Simulation summary

Within revPBE, TiSi2O6 [C2] is found to have a unit cell volume (18 atoms) of 285.3 Å³.
Within r2SCAN+U, monoclinic Sr2SnWO6 (strontium tin tungsten oxide) [P2_1/c] is found to have a unit-cell volume (Z = 2) of 292.6 Å³ and a volume per atom of 14.63 Å³.
orthorhombic ordered LaNiAs0.5Sb0.25P0.25 [Imm2] was studied in r²SCAN, where its cell volume equals 504.4 Å³ and its number of atoms in the cell equals 24.
Within CHGNet 0.3.0 (machine-learned potential), zinc blende cobalt mononitride is found to have a cell volume of 77.17 Å³ and a number of formula units Z of 4.
Within r²SCAN, Hf2AlN MAX phase [P63/mmc] is found to have a volume of the conventional unit cell of 125.0 Å³ and a number of atoms in the cell of 8.
monoclinic BiIn2SbTe6 [Cm] was studied in r2SCAN+D3(BJ), where its volume of the unit cell (20 atoms) equals 654.3 Å³.
rhombohedral ordered PbS0.4Se0.4Te0.2 [R3m] was studied in HISS, where its unit cell volume (hexagonal axes) equals 867.0 Å³ and its number of atoms in the cell equals 30.
triclinic Au6AlP3 (gold aluminum phosphide) [P-1] was studied in r2SCAN+rVV10, where its conventional cell volume (Z = 8) equals 1458 Å³ and its volume per atom equals 18.22 Å³.
Within GGA-PBEsol, hexagonal Y-Pb compound YPb2 [P6/mmm] is found to have a unit-cell volume (Z = 1) of 86.19 Å³.
Within r²SCAN, tetragonal Y2CoPt3Ge4 (yttrium cobalt platinum germanide) [P-4m2] is found to have a unit-cell volume of 179.2 Å³ and a number of formula units Z of 1.
trigonal Ta3VSe8 (tantalum vanadium selenide) [P3m1] was studied in PBE+D3(BJ), where its conventional cell volume equals 246.0 Å³ and its number of atoms in the cell equals 12.
trigonal AlBNSb [P3m1] was studied in r²SCAN, where its volume of the conventional unit cell (Z = 1) equals 58.10 Å³.
orthorhombic YSc2AlN4 (yttrium scandium aluminum nitride) [Pmm2] was studied in GGA-PBEsol, where its unit cell volume equals 91.33 Å³ and its number of atoms in the cell equals 8.
FeCo5Ga6 [Immm] was studied in r²SCAN, where its volume of the unit cell equals 276.4 Å³ and its number of formula units Z equals 2.
Within rVV10, monoclinic Sb4SSeTe4 [Cm] is found to have a cell volume V of 629.4 Å³, a number of formula units Z of 2 and a volume per atom of 31.47 Å³.
hexagonal LuAuGe (lutetium gold germanide) [P6_3mc] was studied in GGA-PBEsol, where its unit-cell volume (6 atoms) equals 116.7 Å³ and its volume per atom equals 19.46 Å³.
trigonal WSSe [P3m1] was studied in PBE+D3(BJ), where its unit-cell volume equals 223.1 Å³ and its number of formula units Z equals 4.
monoclinic K2Li2HfS4 (potassium lithium hafnium sulfide) [C2/m] was studied in r²SCAN, where its volume of the conventional unit cell (18 atoms) equals 384.2 Å³.
Within r²SCAN, LaAsP [P21/c] is found to have a volume of the unit cell of 290.8 Å³ and a number of atoms in the cell of 12.
Within optB88-vdW, cubic Ba3MgN (barium magnesium nitride) [Pm-3m] is found to have a volume of the unit cell (5 atoms) of 182.5 Å³ and a volume per atom of 36.50 Å³.
monoclinic Ga4SnSe7 (gallium tin selenide) [Pc] was studied in r²SCAN, where its cell volume V (24 atoms) equals 651.4 Å³ and its volume per atom equals 27.14 Å³.
Within r²SCAN, cubic Ca2Pd6Sb (calcium palladium antimonide) [Fm-3m] is found to have a cell volume (36 atoms) of 706.3 Å³ and a volume per atom of 19.62 Å³.
Within r²SCAN, SmTh3N4 [Pm-3m] is found to have a unit cell volume of 135.8 Å³ and a number of formula units Z of 1.
Within MACE-MPA-0 (machine-learned potential), rhombohedral HgSn4S5 (mercury tin sulfide) [R-3m] is found to have a unit-cell volume (hexagonal axes) of 726.9 Å³ and a number of formula units Z of 3.